First-principles data

crystal	space group	theory	height of the branch point above the valence-band top [eV]
In3ClF2	P2_13	an estimate of the branch point (r2SCAN)	0.18
Sr5Cd3Sb3F7	P3	an estimate of the branch point (r2SCAN+rVV10)	-0.58